DFT results

According to PBE+D3(BJ), La5Sn3 (P63/mcm) has a volume of the conventional unit cell (Z = 2) of 540.8 Å³ and a volume per atom of 33.80 Å³.
At the r2SCAN+rVV10 level, hexagonal silver gallium iodide Ag₃GaI₄ (P6₃mc, no. 186) shows a volume of the conventional unit cell (Z = 2) of 587.7 Å³.
According to DFT-r2SCAN, orthorhombic barium calcium cadmium sulfide BaCaCdS₃ (Cmcm, no. 63) has a volume of the conventional unit cell of 625.6 Å³ and a number of atoms in the cell of 24.
At the r2SCAN+rVV10 level, hexagonal KGeP (P6₃mc, no. 186) shows a volume of the conventional unit cell (6 atoms) of 148.6 Å³.
At the DFT-PBE level, orthorhombic ordered Sc₀.₅In₀.₂₅Ga₀.₂₅N (Pmm2, no. 25) shows a volume of the conventional unit cell (8 atoms) of 92.33 Å³.
According to r2SCAN+rVV10, TiCuSiAs (P4/nmm) has a volume of the conventional unit cell of 115.4 Å³ and a number of formula units Z of 2.
According to DFT-r2SCAN, orthorhombic lithium vanadium molybdenum sulfide LiVMoS₄ (Pmma, no. 51) has a volume of the conventional unit cell (Z = 2) of 233.1 Å³.
At the r2SCAN+rVV10 level, monoclinic calcium bismuth arsenide Ca₆Bi₃As (P2₁/c, no. 14) shows a volume of the conventional unit cell of 689.0 Å³ and a number of formula units Z of 2.
At the DFT-PBEsol level, tetragonal Mg-Sc-Os compound Mg₃Sc₂Os (P4/mmm, no. 123) shows a volume of the conventional unit cell (Z = 1) of 124.0 Å³.
At the PET-OMat-S (machine-learned potential) level, rhombohedral lithium bismuth selenide LiBiSe₂ (R3̄m, no. 166) shows a volume of the conventional unit cell (hexagonal axes, 12 atoms) of 295.4 Å³.
At the DFT-PBEsol level, monoclinic ordered GaAs₀.₅P₀.₅ (Cm, no. 8) shows a volume of the conventional unit cell (24 atoms) of 511.2 Å³ and a volume per atom of 21.30 Å³.
According to MACE-MPA-0 (machine-learned potential), Sr2TiNbO6 (P4/mmm) has a volume of the conventional unit cell of 129.7 Å³ and a number of formula units Z of 1.
At the DFT-r2SCAN level, CsSbI6 (R-3m) shows a volume of the conventional unit cell (hexagonal axes) of 1091 Å³ and a number of formula units Z of 3.
At the DFT-HSE06 level, cubic Sr₂NiPoO₆ (Fm3̄m, no. 225) shows a volume of the conventional unit cell of 527.6 Å³ and a number of formula units Z of 4.
According to SevenNet-l3i5 (machine-learned potential), ZrSe (P4/nmm) has a volume of the conventional unit cell of 85.69 Å³ and a number of atoms in the cell of 4.
At the DFT-PBE level, HfZr3Si4S4 (I4mm) shows a volume of the conventional unit cell of 409.3 Å³ and a number of formula units Z of 2.
According to DFT-r2SCAN, tetragonal ytterbium silver platinum antimonide Yb₂AgPtSb₂ (P4̄m2, no. 115) has a volume of the conventional unit cell of 147.4 Å³ and a number of formula units Z of 1.
According to MACE-MPA-0 (machine-learned potential), TiCu4ZnAl2 (P4/mmm) has a volume of the conventional unit cell of 108.3 Å³ and a number of formula units Z of 1.
According to rev-vdW-DF2, PN2Br5 (P1) has a volume of the conventional unit cell (Z = 1) of 250.1 Å³ and a volume per atom of 31.26 Å³.
At the DFT-PBEsol level, L12-ordered CoPd₃ shows a volume of the conventional unit cell of 54.80 Å³ and a number of formula units Z of 1.
According to DFT-HSE06, FrRuCl6 (R-3) (remark: not the ground state) has a volume of the conventional unit cell (hexagonal axes, Z = 3) of 772.7 Å³.
At the DFT-PBEsol level, cubic Se (Pm3̄m, no. 221) shows a volume of the conventional unit cell (1 atom) of 21.58 Å³ and a volume per atom of 21.58 Å³.
At the DFT-r2SCAN level, orthorhombic La₄AsSe₂S (Fmmm, no. 69) shows a volume of the conventional unit cell of 1792 Å³ and a number of formula units Z of 8.
According to r2SCAN+D3(BJ), trigonal ordered W₀.₅Mo₀.₅SSe (P3m1, no. 156) has a volume of the conventional unit cell of 114.8 Å³ and a number of atoms in the cell of 6.